compound; space group; theory; result
V12Zn3HgN2; I4mm, no. 107; GGA-PBEsol; "cell volume V 445.5 Å³; number of formula units Z 2; volume per atom 12.38 Å³"
WTi2O6; P-31m; GGA-PBEsol; unit cell volume (Z = 1) 93.67 Å³
Co9Ni2Ir; P-62m, no. 189; MACE-MPA-0 (machine-learned potential); "unit cell volume 135.1 Å³; number of atoms in the cell 12; volume per atom 11.26 Å³"
Bi2Te2S; Pnma, no. 62; r2SCAN+rVV10; "conventional cell volume (Z = 4) 623.4 Å³; volume per atom 31.17 Å³"
RhCu; Amm2; r²SCAN; cell volume (Z = 6) 153.6 Å³
HfNbS4; P2/m, no. 10; PBE+D3(BJ); "volume of the conventional unit cell 118.1 Å³; number of formula units Z 1"
SiGe; R-3m; r²SCAN; "unit cell volume (hexagonal axes) 256.3 Å³; number of formula units Z 6"
NiTi2; Fm-3m, no. 225; PET-OMat-S (machine-learned potential); "cell volume V 199.7 Å³; number of formula units Z 4"
SnPbBr4; P2/m, no. 10; rev-vdW-DF2; "volume of the unit cell 207.9 Å³; number of formula units Z 1; volume per atom 34.64 Å³"
BeCd6Se7; R3, no. 146; r²SCAN; "cell volume V (hexagonal axes, Z = 3) 1126 Å³; volume per atom 26.81 Å³"
Zr2CoPtCu2In2; P-4m2, no. 115; r²SCAN; "unit-cell volume 133.8 Å³; number of formula units Z 1; volume per atom 16.72 Å³"
In6AsSb5; P3m1, no. 156; PET-OMAD-S (machine-learned potential); "volume of the conventional unit cell 402.5 Å³; number of formula units Z 1"
TaMn3; P3m1, no. 156; r²SCAN; "cell volume 168.4 Å³; number of formula units Z 3"
MnW3(PO4)6; R3, no. 146; r2SCAN+U; "volume of the unit cell (hexagonal axes) 1411 Å³; number of atoms in the cell 102; volume per atom 13.83 Å³"
YPd2P2; P4/nmm, no. 129; r²SCAN; cell volume V (10 atoms) 169.9 Å³
Sc4TiVNi6; C2/m, no. 12; PET-OMat-S (machine-learned potential); "cell volume 360.3 Å³; number of atoms in the cell 24; volume per atom 15.01 Å³"
zinc monoxide; Pnma, no. 62; MACE-MPA-0 (machine-learned potential); volume of the conventional unit cell (16 atoms) 205.0 Å³
Pr2O2Te; I4/mmm; r²SCAN; "unit cell volume 219.4 Å³; number of atoms in the cell 10; volume per atom 21.94 Å³"
RbPdH2; P4/mmm, no. 123; r²SCAN; "unit cell volume (Z = 1) 61.64 Å³; volume per atom 15.41 Å³"
NiIrO4; Cmmm, no. 65; r2SCAN+U; cell volume V (Z = 2) 124.3 Å³
In7Ga; Cmmm; GGA-PBE; "unit cell volume 423.0 Å³; number of formula units Z 2"
YPt2Pd; P4/mmm; N12; "unit-cell volume (Z = 1) 67.73 Å³; volume per atom 16.93 Å³"
indium monobismuthide; P4/nmm, no. 129; MACE-MPA-0 (machine-learned potential); "unit cell volume 127.1 Å³; number of atoms in the cell 4; volume per atom 31.79 Å³"
simple cubic elemental bismuth; -; GGA-PBEsol; "unit cell volume 33.39 Å³; number of atoms in the cell 1; volume per atom 33.39 Å³"